Simulation summary

Crystal & Space group & Theory & Remark & Result \\
\hline
Rb2O & R-3m & SevenNet-0 (machine-learned potential) & - & unit cell volume (hexagonal axes) 603.0 Å³; number of formula units Z 6 \\
FeIrRh3 & Cm & DFT (PBEsol) & not the ground state & unit cell volume 132.3 Å³; number of atoms in the cell 10 \\
Pb3Si4C3 & R3m & PET-OMat-S (machine-learned potential) & - & unit cell volume (hexagonal axes, Z = 3) 640.1 Å³; volume per atom 21.34 Å³ \\
Fe2Ni3 & C2/m & DFT-LDA & - & unit cell volume (Z = 2) 103.1 Å³; volume per atom 10.31 Å³ \\
ordered In0.5Ga0.5Sb & P-4m2 & PET-MAD-S 1.6 (machine-learned potential) & - & unit cell volume (8 atoms) 255.3 Å³ \\
cuprite Cu2O & - & vdW-DF3-opt2 & - & unit cell volume (Z = 2) 77.13 Å³ \\
fluorite-type CoSi2 & - & DFT (PBEsol) & - & unit cell volume 149.9 Å³; number of atoms in the cell 12 \\
NbW2Se2S3Cl & Pm & HSE06+D3 & - & unit cell volume (Z = 2) 323.6 Å³; volume per atom 17.98 Å³ \\
hexagonal close-packed Mg & - & DFT (PBEsol) & - & unit cell volume (2 atoms) 45.06 Å³ \\
Co3PdGeSi3 & R3 & MACE-MPA-0 (machine-learned potential) & - & unit cell volume (hexagonal axes) 286.4 Å³; number of formula units Z 3; volume per atom 11.93 Å³ \\
SnGe & P3m1 & hybrid DFT (HSE06) & - & unit cell volume 174.0 Å³; number of formula units Z 3; volume per atom 29.01 Å³ \\
BiAlO3 & P4mm & DFT (PBEsol) & - & unit cell volume 58.38 Å³; number of atoms in the cell 5 \\
AuGaSe2 & P3m1 & optB88-vdW & - & unit cell volume 106.3 Å³; number of formula units Z 1 \\
Na2SiP2 & Ibam & DFT (r2SCAN) & - & unit cell volume 434.8 Å³; number of atoms in the cell 20 \\
TaMo3 & P4/mmm & SevenNet-l3i5 (machine-learned potential) & - & unit cell volume 65.64 Å³; number of atoms in the cell 4 \\
ilmenite-type CdGeO3 & - & hybrid DFT (HSE06) & - & unit cell volume (hexagonal axes, Z = 6) 339.3 Å³; volume per atom 11.31 Å³ \\
ZnSn5 & Cmmm & hybrid DFT (HSE06) & - & unit cell volume 305.0 Å³; number of formula units Z 2 \\
Ba3BiAs4 & Immm & r²SCAN+rVV10 & - & unit cell volume (16 atoms) 532.8 Å³; volume per atom 33.30 Å³ \\
MgCu2GeTe3Se & Cm & DFT (r2SCAN) & - & unit cell volume 430.3 Å³; number of formula units Z 2 \\
SnGeS2 & P4/mmm & DFT (PBEsol) & - & unit cell volume 85.95 Å³; number of atoms in the cell 4; volume per atom 21.49 Å³ \\
CaPdP & Pmc21 & hybrid DFT (HSE06) & - & unit cell volume 237.7 Å³; number of formula units Z 4 \\
Y3LuZn2In2 & I4mm & DFT (PBEsol) & - & unit cell volume 371.4 Å³; number of formula units Z 2; volume per atom 23.21 Å³ \\
ordered Hf1.5Zr0.5CN & P4mm & BEEF-vdW & - & unit cell volume (8 atoms) 98.20 Å³ \\
CuAlSe2 & R3m & DFT (r2SCAN) & - & unit cell volume (hexagonal axes) 262.0 Å³; number of atoms in the cell 12 \\